Within DFT-PBEsol, CdLaYAl (space group F4̄3m) is found to have a lowest optical phonon at the zone centre (negative if imaginary) of 99.63 cm⁻¹.
SrCa3Pt6Cu2 (space group R3m) was studied in r2SCAN+SOC, where its density of states within about 0.4 eV of the Fermi level equals 0.472 states/eV per atom.
Within DFT-r2SCAN, ZrNb2P (space group Cmcm) is found to have a unscreened plasma energy of free electrons of 3.76 eV, a least unscreened plasma energy over polarisations of 3.49 eV, a lowest plasmon of 19.45 eV, a sunlight absorbed by an opaque piece of 44 %, a daylight through a 10 nm film of 20 % and a width of hyperbolic range of 0.00 eV.
Nb₂N₃ (space group Pnma) was studied in DFT-r2SCAN, where its interband ε2 (3 eV) equals 12 and its interband ε2 (5 eV) equals 13.
Within DFT-r2SCAN, Sc₆PtP₂S₃ (space group C2/m) is found to have a plasma frequency of 2.81 eV, a rms Fermi velocity of 3.49 ×10⁵ m/s, a resistivity times mean free path of 23.4 ×10⁻¹⁶ Ω m², a lowest plasma frequency of 2.06 eV, a highest plasma frequency of 3.32 eV and a resistivity times mean free path along best axis of 18.4 ×10⁻¹⁶ Ω m².
Ba₂LaBiO₆ (space group R3̄) was studied in DFT-r2SCAN, where its energy above hull equals 0.0 meV/atom, its cohesive energy equals 5.33 eV/atom, its density equals 7.00 g/cm³ and its formation energy with spin-orbit coupling equals -2.553 eV/atom.
Within DFT-r2SCAN, HoErAg₂Se₄ (space group Cmm2) is found to have a volume of 24.1 Å³/atom.
Within DFT-r2SCAN, LuPtAs (space group P63/mmc) is found to have a volume of 19.3 Å³/atom.